Computed values

Within r2SCAN, orthorhombic Y₂PtAu (#38) is found to have a bulk modulus of 100 GPa.
tetragonal Sr₂NiH₄ (#139) was studied in PBEsol, where its calculated band gap equals 0.42 eV.
Within r2SCAN+U+rVV10, rhombohedral Na₂MnCl₆ (#148) is found to have a hole effective mass mh* in the (001) plane of 3.1 m_e and a mh* (∥ c) of 0.86 m_e.
monoclinic Y₂AuP₂O (#12) was studied in r2SCAN (remark: elastically unstable), where its C44 equals 35.6 GPa, its C55 equals 15.9 GPa, its C66 equals 15.6 GPa, its C15 equals -23.3 GPa, its C25 equals 0.2 GPa and its C35 equals 2.9 GPa.
Within r2SCAN, tetragonal CdSiN₂ (#122) (-1.2% biaxial strain in the (001) plane) is found to have a frequency of the lowest Γ-point optical mode (negative values denote imaginary frequencies) of 129.4 cm-1, a mean electronic dielectric constant ε∞ of 5.312, an isotropically averaged refractive index n(λ → ∞) of 2.305 and a birefringence n∥ − n⊥ relative to the optic axis of -0.062.
The (001) facet of monoclinic Li₂CdSnS₄ (#12) was studied in r2SCAN+rVV10, where its semilocal ionisation potential IP = E_vac − EV equals 6.41 eV and its depth of the conduction band minimum below the vacuum level in semilocal DFT equals 4.34 eV.
Within r2SCAN+rVV10 and r2SCAN, Mg3In2S6 (R3) is found to have a phonon frequency ω of the mode with the highest Raman intensity of 179 cm-1, an area percentage of the strongest Raman peak of 42, a differential Raman cross section per unit volume of the strongest line of 730 ×10⁻⁹ per cm per sr, a total Raman scattering efficiency of 1700 ×10⁻⁹ per cm per sr and an average ion-clamped dielectric constant of 4.50.
Within r2SCAN, triclinic sodium tetratungstate (#2) is found to have a calculated band gap of 3.42 eV.
a-Fe₆₀Ni₂₁Zr₁₉ was studied in r2SCAN (remark: a learned potential made the glass), where its density ρ equals 7.69 g/cm³.
Within r2SCAN, FrPbF5 (Imma) is found to have a ΔE(VB1–VB2) of 0.06 eV.
triclinic C₄H₂₀MnN₄O₁₈V₆ (#2) was studied in HSE06, where its calculated band gap equals 2.85 eV.
Within r2SCAN+rVV10, tetragonal RbMgBi (#129) is found to have a hole effective mass mh* in the (001) plane of 0.37 m_e and a mh* (∥ c) of 6.7 m_e.
Within r2SCAN, Sr5CaAg4Zn2 (C2/m) (at 4 GPa) is found to have a largest Zn–ligand distance in the first coordination shell of 3.235 Å and a volumetric strain of -9.800 %.
tetragonal TiTaWAl (#99) was studied in TM, where its density of states N(E) averaged over approximately EF ± 0.4 eV equals 0.563 states/eV per atom.
The (110) facet of monoclinic KMnHP₃O₁₀ (#15) (a half-occupied layer of MnH termination above K) was studied in r2SCAN+U, where its Mn surface-atom displacement along the outward normal, referenced to the slab center equals -0.86 Å and its H surface-atom displacement along the outward normal, referenced to the slab center equals -1.70 Å.
trigonal PbZn₂Re₂TeO₁₄ (#163) was studied in r2SCAN+rVV10, where its bulk modulus equals 56 GPa.